LaNiO₄ in P-1, triclinic, under uniaxial strain of +2% in the [001] direction by GGA-PBEsol (remark: without LO-TO splitting) -> highest optical phonon frequency at Γ 893 1/cm